When NiAs-type MgSe (P63/mmc) is calculated with PBEsol, the lowest ω_opt(Γ) (< 0 if imaginary) is 124.9 1/cm, the direction-averaged lattice contribution to the thermal conductivity at 300 K is 4.963 W/(m K), the in-plane (⊥ c) lattice thermal conductivity at 300 K is 4.313 W/(m K), the c-axis phonon thermal conductivity κph at T = 300 K is 6.264 W/(m K) and the lattice thermal conductivity (κxx + κyy + κzz)/3 at 300 K with one isotope per element is 5.119 W/(m K).
We ran r2SCAN+rVV10 with HSE06 band edges on Sc_i in Sc2GeSe4 (#227) (at the chemical potential limit most favorable to the defect) and found that its defect formation energy of the +3 charge state for EF at the valence band edge is 1.82 eV and its defect formation energy of the +2 charge state for EF at the valence band edge is 2.08 eV.
When a SnS2/GaS heterobilayer is calculated with r2SCAN+rVV10, the Eb is 12.44 meV/Å^2, the interlayer spacing is 3.492 Å and the interface dipole potential step is 0.015 eV.
We ran HSE06 on Ni3PdIn8 (#221) and found that its lowest ω_opt(Γ) (< 0 if imaginary) is 73.74 1/cm.
We ran r2SCAN+rVV10 on C20H18N4NiO6 (#2) and found that its effective valence band density of states (300 K) is 4.8e+20 per cm³, its energy separation to the next valence band of the same spin is 0.14 eV and its splitting between the highest spin-up and highest spin-down valence states is 0.04 eV.
We ran r2SCAN on SrPd2InGa2 (P-3m1) and found that its average Bader charge of Sr is 1.42 e, its average Bader charge of Pd is -0.90 e, its average Bader charge of In is 0.50 e and its average Bader charge of Ga is -0.06 e.
We ran r2SCAN on a-Ga0.8Ti0.2O1.6 on 4H-SiC (remark: a learned potential made the glass) and found that its ρ (insulator) is 4.641 g/cm³ and its high-frequency dielectric constant of the insulator is 3.670.
We ran r2SCAN+U shifted to the HSE06 gap on CrVO3 (P1) and found that its static refractive index n(0) is 2.34, its ε_inf is 5.50, its refractive index at 589 nm is 2.50, its long-wavelength birefringence is 0.026, its Δn at 589 nm is 0.051 and its photon energy at which the direct absorption coefficient reaches 1 μm⁻¹ is 2.48 eV.